Computed values

r2SCAN meta-GGA run on Y2Rh3IrSi4 [P-4m2, No. 115] (remark: metallic, and in good metals electrons carry most of the heat) finished: bulk/shear modulus ratio = 1.69, longitudinal sound velocity vL = 6.15 km s⁻¹, transverse acoustic velocity = 3.54 km s⁻¹, vm = 3.93 km s⁻¹, Debye characteristic temperature = 461 K, minimum lattice thermal conductivity κ_min = 1.1 W/m-K